Computed values

orthorhombic yttrium silver fluoride (YAg₂F₆) [No. 71] | r2SCAN | spin polarisation of current -100 %
K3Ce3MnS8 [R-3m] | r2SCAN+rVV10 | spin polarisation of current 100 %
hexagonal vanadium molybdenum sulfide (VMoS₄) [No. 187] | r2SCAN+rVV10 | spin polarisation of current 4 %
trigonal potassium mercury zinc fluoride (KHgZnF₆) [No. 163] | r2SCAN | spin polarisation of current -100 %
rhombohedral cerium uranium oxide (Ce₃UO₈) [No. 166] | r2SCAN+U | spin polarisation of current 100 %